Simulation summary

Task: estimate the r2SCAN meta-GGA result for A15 Mo₃Ge(1 0 0) surface (Mo₂Ge-terminated, with Mo beneath).
Answer: E_vac − E_F 4.5 eV

Q: What does r2SCAN meta-GGA give for the (0 1 0) surface plane of orthorhombic ruthenium diboride (RuB₂) (space group Pmmn) (Ru-terminated, with B beneath)?
A: The E_vac − E_F is 4.3 eV.

Q: What does HISS give for monoclinic Zr₅CaN₆(0 1 0) surface (space group C2/m) (14.6 Å thick layer)?
A: The E_vac − E_F is 2.5 eV.

Task: estimate the HSE12s result for an ultrathin sheet of monoclinic V₂ZrHfSe₈ (space group C2/m) (thickness of 2 layers) (remark: doubtful: this k-mesh is coarse for a metal).
Answer: E_vac − E_F 6.4 eV